First-principles data

trigonal zinc sulfide (ZnS) (P3m1) was studied in MACE-MPA-0 (machine-learned potential), where its unit cell volume (Z = 8) equals 323.8 Å³.
rhombohedral NbSiC2 (R3m) was studied in GGA-PBEsol, where its unit cell volume (hexagonal axes, Z = 3) equals 145.8 Å³.
Within r²SCAN, hexagonal LaMgAg intermetallic (P-62m) is found to have a unit cell volume (Z = 3) of 237.0 Å³ and a volume per atom of 26.33 Å³.
hexagonal Ti3Si21N32 (P-6) was studied in HSE06, where its unit cell volume (56 atoms) equals 602.6 Å³.